Sc7Au2Te2 in Imm2 by r²SCAN => λ at the reflectance dip 470 nm, reflectivity at the dip wavelength 34 %
Tl$_2$Sn$_2$S$_3$ in C2/c, No. 15 by r²SCAN and r²SCAN+rVV10 => high-frequency dielectric constant 10.5, ionic dielectric constant ε$_{ion}$ 97.5, index of refraction 3.24, refractive index anisotropy (Δn) 0.285, sub-bandgap reflectance 0.279, electronic dipole polarizability 34.7 Å³ per formula unit
Sr$_2$Ca$_6$IrPt in Fm$\bar{3}$m, No. 225 by r²SCAN => average QTAIM atomic volume of Sr 41.3 Å³, average QTAIM atomic volume of Ca 21.9 Å³, average QTAIM atomic volume of Ir 81.4 Å³, average QTAIM atomic volume of Pt 72.0 Å³
AgGaTe2 in I-42d, Ga on Ag's site by r²SCAN+rVV10 with HSE06 band edges (remark: further charges may be stable) => (0/+2) transition level above the valence band 0.65 eV, (0/+2) transition level below the conduction band 0.59 eV
Ga$_7$N$_2$P$_2$As$_3$ in R3m, No. 160, +1.5% (0001) biaxial strain, out-of-plane dimension fixed by PET-OMat-S (machine-learned potential) => lowest zone-centre optic mode frequency (negative when imaginary) 36.57 cm^-1
Sc$_2$SnO$_2$ in I4/mmm, No. 139, (100) face, slab thickness = 7.1 Å by SG4 => N(E) within ~0.2 eV of E$_F$ 0.276 states/eV per atom
GaIrS in Pmn2$_1$, No. 31, (011) face, outermost layer half a plane of Ga, subsurface S and Ir, from the bulk band edges by r²SCAN => surface electron affinity χ 4.78 eV
Hf$_2$TiAl in P4/mmm, No. 123 by r²SCAN => D(E$_F$) 0.81 per eV per atom
CeMo$_2$O$_8$ in P$\bar{3}$m1, No. 164 by r²SCAN+rVV10 => ΔE$_{hull}$ 52 meV atom⁻¹, cohesive energy E$_c$ 6.06 eV per atom, mass density 4.62 g/cm³
V$_4$CN$_3$ in Pmm2, No. 25 by GGA-PBEsol => incompressibility 346 GPa
NaLa(SeO$_4$)$_2$ in P$\bar{1}$, No. 2 by r²SCAN => size of the La NMR quadrupolar coupling C$_Q$ 56.2 MHz, maximum lanthanum nuclear quadrupole resonance (NQR) frequency 11.3 MHz
CdS in R3m by r²SCAN and r²SCAN+rVV10 => static dielectric constant κ 8.8; vs expt.: CdS (P63mc): static permittivity = 9.4 (low frequency)
CaScBi$_2$ in R$\bar{3}$m, No. 166 by r²SCAN+rVV10 => main component V$_{zz}$ of the EFG tensor at Ca -0.10 ×10²¹ V/m², η$_Q$(Ca) 0.00, size of the Ca NMR quadrupolar coupling C$_Q$ 0.099 MHz, maximum calcium nuclear quadrupole resonance (NQR) frequency 0.021 MHz, main component V$_{zz}$ of the EFG tensor at Sc -0.11 ×10²¹ V/m², η$_Q$(Sc) 0.00
Cd$_3$HgSe$_4$ in R3m, No. 160 by r²SCAN => formation enthalpy -0.63 eV per atom
Hf5Ge3Si in P63/mcm, (10-11) surface by r²SCAN => surface energy 1.94 J m-2
β-SrHfS$_3$, S monovacancy, 4c position, (x, y, z) = (0.48, 0.25, 0.59), growth chemical potentials minimizing the defect's E$_{form}$ by r²SCAN with HSE06 band edges (remark: further charges may be stable) => defect formation energy ΔH$_D$,q (q = +2, E$_F$ = E$_V$) -2.37 eV, defect formation energy ΔH$_D$,q (q = +1, E$_F$ = E$_V$) -0.07 eV, defect formation energy ΔH$_D$,q (q = 0, E$_F$ = E$_V$) 2.25 eV
MoCrNi$_2$ in I4/mmm, No. 139 by r²SCAN => net spin moment 0.00 Bohr magnetons per atom
KTi2SbO6 in C2/c by r²SCAN => average partial charge on potassium by Bader partitioning 0.86 e, average partial charge on titanium by Bader partitioning 2.25 e, average partial charge on antimony by Bader partitioning 2.00 e, average partial charge on oxygen by Bader partitioning -1.23 e
Cu$_2$Mn$_3$O$_8$ in C2/m, No. 12 by HSE => net spin moment 0.54 Bohr magnetons per atom
Sc$_6$BSe$_5$ in C2/m, No. 12, neutral Se monovacancy (site 3 of 3), 36-atom supercell by r²SCAN => N(E) within ~0.4 eV of E$_F$ 0.454 states/eV per atom
Hf$_4$FeCo in I422, No. 97 by r²SCAN => maximum ρλ over the transport axes 23.3 ×10⁻¹⁶ Ω m²
ZrMo$_2$VSi$_4$ in Pmm2, No. 25 by GGA-PBEsol => N(E) within ~0.2 eV of E$_F$ 0.604 states/eV per atom, G$_{VRH}$ 58.73 GPa, polycrystalline Young's modulus (Hill) 158.6 GPa, ν (Hill average) 0.350, longitudinal acoustic velocity (polycrystalline average) 6.375 km s⁻¹, polycrystalline shear wave velocity 3.061 km s⁻¹
CsRb$_2$InSb$_2$ in Ibam, No. 72 by r²SCAN+rVV10 => main component V$_{zz}$ of the EFG tensor at Sb -25.0 ×10²¹ V/m², η$_Q$(Sb) 0.28, size of the Sb NMR quadrupolar coupling C$_Q$ 328 MHz, maximum antimony nuclear quadrupole resonance (NQR) frequency 96.9 MHz
Gd$_{2.667}$Y$_{0.333}$GaO$_6$ in Cmc2$_1$, No. 36, random-alloy phase by r²SCAN => interaction parameter Ω 0.021 eV per shared site, mass density 7.40 g/cm³, volume expansion relative to Vegard's rule 0.0 %